Ag₂CeNa₂S₄ (C2/m) was studied in r2SCAN, where its effective electron mass in the b direction equals 12 m_0.
Within r²SCAN+rVV10, Cu₂LaSb₂O₄Te₂ (I4/mmm) is found to have a width of the hyperbolic frequency range of 0.39 eV and an average interband contribution to Im(ε) in the 800–2500 nm range of 9.2.
WTi₂B₆ (P6/mmm) was studied in r2SCAN, where its mean net atomic charge of Ti from Bader analysis equals 1.51 e, its mean net atomic charge of W from Bader analysis equals 1.13 e and its mean net atomic charge of B from Bader analysis equals -0.69 e.
NbThN₃ (Cmcm) was studied in r2SCAN, where its energy above the convex hull equals 48 meV atom⁻¹, its E_coh equals 6.90 eV atom⁻¹, its ρ_calc equals 8.13 g/cm³ and its DFT+SOC formation energy equals -1.551 eV atom⁻¹.
Within r2SCAN, TiFeCo2Ir2Ga2 (P-4m2) (remark: metallic, and in good metals electrons carry most of the heat) is found to have a ratio of bulk to shear moduli (K/G) of 2.39, a longitudinal sound velocity of 5.31 km s⁻¹, a transverse elastic wave velocity v_t of 2.75 km s⁻¹, an average elastic wave velocity v_m of 3.08 km s⁻¹, a T_D of 389 K and an amorphous limit of the lattice thermal conductivity of 1.1 W/m-K.
Within r2SCAN, La2Co2CSi2 (C2/m) is found to have a ρ_calc of 6.245 g/cm³, a ⟨d_NN⟩ of 2.192 Å, an a-axis lattice constant of 10.95 Å, a b lattice parameter of 3.964 Å, a unit-cell parameter c of 7.092 Å and an angle β between the conventional lattice vectors a and c of 126.8 degrees.
RhMnKCl₆ (P312) was studied in r²SCAN+U+rVV10, where its K 3p PDOS per atom integrated over occupied states equals 6.0, its band center ε_3p − E_VBM of occupied K states equals -12.26 eV, its Mn 3d PDOS per atom integrated over occupied states equals 5.2, its band center ε_3d − E_VBM of occupied Mn states equals -2.76 eV, its Rh 4d PDOS per atom integrated over occupied states equals 7.6 and its band center ε_4d − E_VBM of occupied Rh states equals -2.12 eV.
The Fe_Zn defect in ZnCd₂Se₂S (Cmc2₁) was studied in r²SCAN+rVV10 with HSE06 band edges, where its emission FWHM at 300 K for electron capture in charge state +1 equals 0.26 eV.
Within LDA, TlHSe (P-1) (remark: doubtful: it relaxed to a cell whose proportions differ from the given one's by over 8%) is found to have a K_0 of 17 GPa.
Within r2SCAN, PaAs (Fm-3m) is found to have a K_0 of 123 GPa.
V_O–V_Zr in ordered Hf₀.₅Zr₀.₅O₂ (Pc) (compositionally ordered alloy) was studied in HSE06 (remark: the host may rearrange around v_O–v_Zr(0)), where its E(0/2-) - E_VBM equals 1.51 eV and its E_CBM - E(0/2-) equals 4.07 eV.
LiMnAu2 (Fm-3m) (spins parallel) was studied in WC, where its calculated band gap E_g equals 0.00 eV.
Within r2SCAN, In₂Ba₆N (Fm3̄m) is found to have an interband part of Im ε(ω) at a photon energy of 0.5 eV of 28, an interband part of Im ε(ω) at a photon energy of 0.75 eV of 12, an interband part of Im ε(ω) at a photon energy of 1 eV of 14, an interband part of Im ε(ω) at a photon energy of 1.25 eV of 14, an interband part of Im ε(ω) at a photon energy of 1.5 eV of 13 and an interband part of Im ε(ω) at a photon energy of 2 eV of 9.4.
indium arsenide (110) (F4̄3m)/InGaAs₂ (100) (P4̄m2) [zincblende (110)] was studied in r²SCAN+rVV10 (remark: not checked against measurements), where its valence-band edge of InAs above that of InGaAs₂ equals -0.07 eV and its conduction-band edge of InAs above that of InGaAs₂ equals -0.28 eV.
Within r²SCAN+U, MnMgLi₂F₆ (R3) is found to have an average volume per atom of 10.5 Å³ per atom.
Within HSE06 with spin–orbit coupling, free holes in SnInRh₃Se₂ (R3̄m) is found to have a Seebeck coefficient at 900 K and a carrier concentration of 1e+18 cm⁻³ of -20 μV K⁻¹, a Seebeck coefficient at 900 K and a carrier concentration of 1e+19 cm⁻³ of -19 μV K⁻¹, a Seebeck coefficient at 900 K and a carrier concentration of 1e+20 cm⁻³ of -13 μV K⁻¹ and a Seebeck coefficient at 900 K and a carrier concentration of 1e+21 cm⁻³ of 43 μV K⁻¹.
Zn2NiTa2O8 (C2/c) was studied in r²SCAN+U, where its calculated minimum direct band gap equals 3.89 eV and its calculated band gap including spin-orbit coupling equals 3.63 eV.
Within r2SCAN, Zr2Mo2C3 (C2/m) is found to have a plasma frequency of 4.0 eV, a square root of the mean-square Fermi velocity of 0.44 ×10⁶ m/s, a N_↑(E_F) + N_↓(E_F) of 0.42 per eV per atom, an electron–phonon coupling constant λ of 0.50, a transport e-ph coupling strength (λ_tr) of 0.50 and a phonon energy at which the cumulative transport electron-phonon coupling reaches half its total of 25 meV.
Within r²SCAN+rVV10, Cs₄BrClF₂ (P2/m) is found to have an electron m* at 2° relative to the a–b plane normal of 0.44 m_0 and an electron effective mass perpendicular to that direction of 0.41 m_0.
The Liᵢ defect in amorphous lanthanum-hafnium-oxygen (18.2 at.% La, 18.2 at.% Hf and 63.6 at.% O) (average over sites, Fermi level at the valence band maximum, chemical potential of Li set to bcc metal) was studied in r2SCAN (remark: the same calculation in HSE06 failed its lab check; a learned potential made the glass), where its ΔH_f of the defect, charge state +1 equals -3.30 eV and its ΔH_f of the defect, charge state 0 equals 0.37 eV.
the InNHF (100) surface (P2₁) was studied in HSE06, as a correction to r²SCAN+rVV10, where its ionization energy of the lowest-energy surface (HSE06) equals 7.53 eV and its E_vac − E_C (HSE06) equals 4.77 eV.
Within r2SCAN, Er5Si4 (Pnma) is found to have a lightness (L*) of 75, a CIELAB a* of -2, a CIE b* of 6 and a colour coordinate C* (CIELAB) of 6.
Within r²SCAN+rVV10, amorphous silicon magnesium boron oxynitride (Si₀.₇₄Mg₀.₁₈B₀.₀₈O₁.₄₀₇N₀.₂₄₈) (remark: a learned potential made the glass; the cells have voids) is found to have a longitudinal acoustic (LA) sound velocity v_LA of 6.79 km s⁻¹ and a shear sound velocity of 3.91 km s⁻¹.
CoAm₂S₂O₁₄Te₂ (P1̄) was studied in r²SCAN+U, where its energy above the convex hull equals 0.0 meV atom⁻¹, its ρ_calc equals 5.97 g/cm³ and its DFT+SOC formation energy equals -1.983 eV atom⁻¹.